Computed values

* monoclinic Cr3RbS5 [#12]: HSE06 calculated band gap 2.1 eV